Calculated properties

Compound  Space group  Method  Result
1T-HfS2  P-3m1  MACE-MPA-0+D3(BJ) (machine-learned potential)  volume of the unit cell (3 atoms) 64.77 Å³
hexagonal Li$_{2}$MoAgB$_{4}$  P-6m2  r²SCAN+rVV10  unit cell volume (8 atoms) 84.56 Å³
tetragonal Mg$_{2}$Pd$_{5}$As$_{2}$  P4/mmm  r²SCAN  unit-cell volume 149.7 Å³; number of formula units Z 1
cubic AgTlVF$_{6}$  F-43m  LDA  unit-cell volume 580.7 Å³; number of atoms in the cell 36
tetragonal SrPbTi$_{2}$O$_{6}$  P4/mmm  SCAN  unit cell volume 119.9 Å³; number of formula units Z 1
pyrite-type RuS2  Pa-3  LDA  unit cell volume 173.0 Å³; number of atoms in the cell 12
orthorhombic LaScNi$_{2}$  Amm2  r²SCAN  unit-cell volume 154.9 Å³; number of formula units Z 2
tetragonal CdZnSe$_{2}$  P-4m2  PBE+D4  cell volume 102.3 Å³; number of formula units Z 1
rhombohedral TaNb$_{4}$N$_{5}$  R-3m  PBE  volume of the conventional unit cell (hexagonal axes, 30 atoms) 323.8 Å³
rhombohedral LuMn$_{5}$Sb$_{6}$  R-3  r²SCAN  unit cell volume (hexagonal axes, 36 atoms) 840.2 Å³
HfSTe  P3m1  rev-vdW-DF2  unit cell volume 237.4 Å³; number of atoms in the cell 9; volume per atom 26.37 Å³
tetragonal Cu$_{2}$CoCl$_{4}$  I-42m  r²SCAN+U  cell volume 301.4 Å³; number of atoms in the cell 14
Mg2Hg2SSe3  R3m  BEEF-vdW  conventional cell volume (hexagonal axes, 24 atoms) 680.8 Å³
trigonal PbInNpBr$_{6}$  P-31c  r²SCAN+U  unit cell volume 711.0 Å³; number of formula units Z 2
Sr2Cu2CoO2Se2  I4/mmm  r²SCAN+rVV10  unit cell volume 293.8 Å³; number of formula units Z 2; volume per atom 16.32 Å³
tetragonal ZrIr$_{6}$Al  P4/mmm  r²SCAN+SOC  conventional cell volume 118.3 Å³; number of atoms in the cell 8